Computed values

r2SCAN+rVV10 gives C12H28B10Si2 [C2/m] a mean Bader basin volume V_Bader of Si of 4.4 Å3, a mean Bader basin volume V_Bader of B of 5.7 Å3, a mean Bader basin volume V_Bader of C of 14.6 Å3 and a mean Bader basin volume V_Bader of H of 8.6 Å3.
r2SCAN+rVV10 gives Tl2BaThBr8 [Pmmm] a mean Bader basin volume V_Bader of Tl of 30.9 Å3, a mean Bader basin volume V_Bader of Ba of 27.8 Å3, a mean Bader basin volume V_Bader of Th of 21.4 Å3 and a mean Bader basin volume V_Bader of Br of 36.9 Å3.
DFT-r2SCAN gives orthorhombic NbVW14 [#65] a mean Bader basin volume V_Bader of Nb of 13.3 Å3, a mean Bader basin volume V_Bader of V of 10.4 Å3 and a mean Bader basin volume V_Bader of W of 16.4 Å3.
r2SCAN+rVV10 predicts that monoclinic Fr5KH6 [#12] has a mean Bader basin volume V_Bader of Fr of 45.8 Å3, a mean Bader basin volume V_Bader of K of 25.4 Å3 and a mean Bader basin volume V_Bader of H of 19.5 Å3.
DFT-r2SCAN predicts that hexagonal YIr3Ge2 [#191] has a mean Bader basin volume V_Bader of Y of 15.3 Å3, a mean Bader basin volume V_Bader of Ir of 20.4 Å3 and a mean Bader basin volume V_Bader of Ge of 12.8 Å3.
DFT-r2SCAN predicts that monoclinic Na2MnUN4 [#10] has a mean Bader basin volume V_Bader of Na of 8.3 Å3, a mean Bader basin volume V_Bader of Mn of 8.5 Å3, a mean Bader basin volume V_Bader of U of 14.8 Å3 and a mean Bader basin volume V_Bader of N of 14.9 Å3.
DFT-r2SCAN predicts that tetragonal In4GaSn [#123] has a mean Bader basin volume V_Bader of In of 25.1 Å3, a mean Bader basin volume V_Bader of Ga of 22.8 Å3 and a mean Bader basin volume V_Bader of Sn of 28.1 Å3.
DFT-r2SCAN gives ScZrAs [P4/nmm] a mean Bader basin volume V_Bader of Sc of 12.8 Å3, a mean Bader basin volume V_Bader of Zr of 18.1 Å3 and a mean Bader basin volume V_Bader of As of 29.8 Å3.
DFT-r2SCAN predicts that Ni2ZnSn [Fm-3m] has a mean Bader basin volume V_Bader of Ni of 12.7 Å3, a mean Bader basin volume V_Bader of Zn of 11.8 Å3 and a mean Bader basin volume V_Bader of Sn of 16.5 Å3.
DFT-r2SCAN predicts that tetragonal TiPd6Sn [#123] has a mean Bader basin volume V_Bader of Ti of 9.6 Å3, a mean Bader basin volume V_Bader of Pd of 16.3 Å3 and a mean Bader basin volume V_Bader of Sn of 15.6 Å3.
r2SCAN+rVV10 predicts that rhombohedral K3AuSe2 [#167] has a mean Bader basin volume V_Bader of K of 23.6 Å3, a mean Bader basin volume V_Bader of Au of 38.5 Å3 and a mean Bader basin volume V_Bader of Se of 45.7 Å3.
DFT-r2SCAN gives tetragonal Sc2Pt9Ge [#123] a mean Bader basin volume V_Bader of Sc of 9.0 Å3, a mean Bader basin volume V_Bader of Pt of 17.4 Å3 and a mean Bader basin volume V_Bader of Ge of 12.1 Å3.
DFT-r2SCAN gives FeGa2Se3S [P1] a mean Bader basin volume V_Bader of Fe of 14.5 Å3, a mean Bader basin volume V_Bader of Ga of 14.1 Å3, a mean Bader basin volume V_Bader of Se of 31.4 Å3 and a mean Bader basin volume V_Bader of S of 28.4 Å3.
r2SCAN+rVV10 gives tetragonal Sr8AuP5 [#82] a mean Bader basin volume V_Bader of Sr of 20.0 Å3, a mean Bader basin volume V_Bader of Au of 39.3 Å3 and a mean Bader basin volume V_Bader of P of 39.6 Å3.
DFT-r2SCAN predicts that cubic Y4IrAl [#216] has a mean Bader basin volume V_Bader of Y of 20.6 Å3, a mean Bader basin volume V_Bader of Ir of 37.1 Å3 and a mean Bader basin volume V_Bader of Al of 33.8 Å3.
DFT-r2SCAN gives monoclinic Ba6CuAu3 [#11] a mean Bader basin volume V_Bader of Ba of 40.4 Å3, a mean Bader basin volume V_Bader of Cu of 39.0 Å3 and a mean Bader basin volume V_Bader of Au of 44.8 Å3.
r2SCAN+U predicts that rhombohedral CaBi2MnO6 [#146] has a mean Bader basin volume V_Bader of Ca of 10.9 Å3, a mean Bader basin volume V_Bader of Bi of 18.8 Å3, a mean Bader basin volume V_Bader of Mn of 6.9 Å3 and a mean Bader basin volume V_Bader of O of 13.1 Å3.
DFT-r2SCAN predicts that orthorhombic BaAu [#62] has a mean Bader basin volume V_Bader of Ba of 30.0 Å3 and a mean Bader basin volume V_Bader of Au of 36.9 Å3.
DFT-r2SCAN gives NbPd6Sb [P4/mmm] a mean Bader basin volume V_Bader of Nb of 12.6 Å3, a mean Bader basin volume V_Bader of Pd of 15.9 Å3 and a mean Bader basin volume V_Bader of Sb of 18.3 Å3.
DFT-r2SCAN gives KYTiO4 [Pbcm] a mean Bader basin volume V_Bader of K of 18.5 Å3, a mean Bader basin volume V_Bader of Y of 12.4 Å3, a mean Bader basin volume V_Bader of Ti of 7.0 Å3 and a mean Bader basin volume V_Bader of O of 14.1 Å3.
DFT-r2SCAN predicts that Ta6W2Mo [C2/m] has a mean Bader basin volume V_Bader of Ta of 16.5 Å3, a mean Bader basin volume V_Bader of W of 19.3 Å3 and a mean Bader basin volume V_Bader of Mo of 17.0 Å3.
DFT-r2SCAN gives rhombohedral La3Ni7Rh2 [#166] a mean Bader basin volume V_Bader of La of 19.4 Å3, a mean Bader basin volume V_Bader of Ni of 13.9 Å3 and a mean Bader basin volume V_Bader of Rh of 16.7 Å3.
DFT-r2SCAN predicts that tetragonal Ba2Pd3ZnGa4 [#115] has a mean Bader basin volume V_Bader of Ba of 25.2 Å3, a mean Bader basin volume V_Bader of Pd of 23.8 Å3, a mean Bader basin volume V_Bader of Zn of 18.2 Å3 and a mean Bader basin volume V_Bader of Ga of 18.6 Å3.
DFT-r2SCAN predicts that trigonal ScPd3Ga2 [#164] has a mean Bader basin volume V_Bader of Sc of 10.0 Å3, a mean Bader basin volume V_Bader of Pd of 18.7 Å3 and a mean Bader basin volume V_Bader of Ga of 13.5 Å3.
r2SCAN+rVV10 predicts that monoclinic C2H7BF4N4O [#14] has a mean Bader basin volume V_Bader of C of 3.9 Å3, a mean Bader basin volume V_Bader of H of 2.7 Å3, a mean Bader basin volume V_Bader of B of 1.0 Å3, a mean Bader basin volume V_Bader of O of 16.1 Å3, a mean Bader basin volume V_Bader of N of 14.9 Å3 and a mean Bader basin volume V_Bader of F of 15.3 Å3.
DFT-r2SCAN gives YMg2Ga6 [P6/mmm] a mean Bader basin volume V_Bader of Y of 16.1 Å3, a mean Bader basin volume V_Bader of Mg of 7.0 Å3 and a mean Bader basin volume V_Bader of Ga of 23.4 Å3.
r2SCAN+rVV10 gives cubic Fr2RbAlCl6 [#225] a mean Bader basin volume V_Bader of Fr of 44.0 Å3, a mean Bader basin volume V_Bader of Rb of 25.1 Å3, a mean Bader basin volume V_Bader of Al of 4.2 Å3 and a mean Bader basin volume V_Bader of Cl of 32.6 Å3.
DFT-r2SCAN predicts that monoclinic Ca3In3Ga [#12] has a mean Bader basin volume V_Bader of Ca of 16.3 Å3, a mean Bader basin volume V_Bader of In of 39.7 Å3 and a mean Bader basin volume V_Bader of Ga of 28.2 Å3.
r2SCAN+rVV10 gives tetragonal Rb5LiO2Se [#123] a mean Bader basin volume V_Bader of Rb of 28.8 Å3, a mean Bader basin volume V_Bader of Li of 4.5 Å3, a mean Bader basin volume V_Bader of O of 26.6 Å3 and a mean Bader basin volume V_Bader of Se of 49.5 Å3.
DFT-r2SCAN gives orthorhombic thorium digermanide [#63] a mean Bader basin volume V_Bader of Th of 23.3 Å3 and a mean Bader basin volume V_Bader of Ge of 23.7 Å3.
DFT-r2SCAN gives In2Ga9Al [P4/mmm] a mean Bader basin volume V_Bader of In of 24.1 Å3, a mean Bader basin volume V_Bader of Ga of 19.2 Å3 and a mean Bader basin volume V_Bader of Al of 12.8 Å3.
DFT-r2SCAN predicts that orthorhombic La5CoAl2 [#55] has a mean Bader basin volume V_Bader of La of 27.9 Å3, a mean Bader basin volume V_Bader of Co of 27.8 Å3 and a mean Bader basin volume V_Bader of Al of 35.9 Å3.